Calculated properties

crystal; symmetry; method; remark; result
Co2AlNi2; C2/m; SevenNet-0 (machine-learned potential); -; unit cell volume (10 atoms) 111.7 Å³
Na2Zn9Al8; R-3m; r²SCAN; -; "unit cell volume (hexagonal axes, Z = 3) 960.5 Å³; volume per atom 16.85 Å³"
ZrTi3Au4In8; I4/mmm; SevenNet-0 (machine-learned potential); -; "unit cell volume 649.0 Å³; number of formula units Z 2; volume per atom 20.28 Å³"
RbKH2I4; I222; LDA; -; "unit cell volume 516.7 Å³; number of formula units Z 2"
4H hexagonal perovskite barium rhodate; -; PBEsol; -; "unit cell volume 268.6 Å³; number of atoms in the cell 20; volume per atom 13.43 Å³"
MoCrB4; P6/mmm; PBE; -; "unit cell volume 49.84 Å³; number of atoms in the cell 6"
NbVW2; F-43m; r²SCAN; -; "unit cell volume 251.0 Å³; number of atoms in the cell 16"
FeNi3CuAl3; P4mm; PBE; -; "unit cell volume 94.51 Å³; number of formula units Z 1"
Cu2HgSiSSe3; Cm; PBEsol; -; unit cell volume (16 atoms) 341.5 Å³
HfNi2Ga; Immm; SevenNet-l3i5 (machine-learned potential); -; "unit cell volume 112.1 Å³; number of formula units Z 2"
CaAcSi2; Amm2; r²SCAN; -; unit cell volume (8 atoms) 211.0 Å³
CuZnPS4; I-4; HSE06; -; "unit cell volume 270.6 Å³; number of atoms in the cell 14"
HfRuPtSi2; I-4m2; PBEsol; -; "unit cell volume 152.1 Å³; number of atoms in the cell 10; volume per atom 15.21 Å³"
FeBrCl; P4/nmm; PBE; -; unit cell volume (6 atoms) 133.5 Å³
Ba3Mn4Hg2As4; P-3m1; r²SCAN; -; "unit cell volume 355.9 Å³; number of formula units Z 1"
BaO; P63/mmc; r²SCAN; -; unit cell volume (4 atoms) 99.48 Å³
Co2Cu2Al; Imm2; EAM (force field); doubtful: it relaxed to a cell whose proportions differ from the given one's by over 8%; "unit cell volume 124.9 Å³; number of formula units Z 2; volume per atom 12.49 Å³"
BiTa3O9; P21/m; r²SCAN; -; "unit cell volume (26 atoms) 335.4 Å³; volume per atom 12.90 Å³"
Sc6CuAuAl4; I4/mmm; r²SCAN; -; "unit cell volume (24 atoms) 454.9 Å³; volume per atom 18.96 Å³"
stibiocolumbite (NbSbO4); -; LDA; -; unit cell volume (Z = 4) 311.5 Å³
TiNb5B3; R3; PET-OMat-S (machine-learned potential); -; unit cell volume (hexagonal axes, Z = 3) 397.0 Å³
Si3Ge2Sn; Imm2; PBEsol; -; "unit cell volume (Z = 2) 276.8 Å³; volume per atom 23.06 Å³"
LaZn2GeC; Cmcm; r²SCAN; -; "unit cell volume 350.7 Å³; number of atoms in the cell 20"
WAl4; Cm; LAK; -; "unit cell volume 478.5 Å³; number of atoms in the cell 30"
KBr3; P-1; r²SCAN; -; "unit cell volume 305.2 Å³; number of formula units Z 2; volume per atom 38.14 Å³"
Pd2Si; P63/mmc; r²SCAN; -; "unit cell volume (6 atoms) 84.91 Å³; volume per atom 14.15 Å³"
Mg2AgAu3Cu10; Cm; HSE06; doubtful: this method may have relaxed the cell to another structure than the given one; "unit cell volume 463.1 Å³; number of atoms in the cell 32"
Zr3Ni2PtZn3; P-62m; r²SCAN; -; "unit cell volume 145.0 Å³; number of formula units Z 1; volume per atom 16.11 Å³"
Li2TaNbO6; R-3; WC; -; "unit cell volume (hexagonal axes) 319.5 Å³; number of atoms in the cell 30; volume per atom 10.65 Å³"
Au2Ag3; Immm; PBEsol; -; "unit cell volume 167.3 Å³; number of formula units Z 2"
D022 VNi3; I4/mmm; PBEsol; -; unit cell volume (8 atoms) 86.09 Å³
Cd6TeS5; Cm; PET-OMat-S+D3(BJ) (machine-learned potential); -; "unit cell volume 624.5 Å³; number of atoms in the cell 24"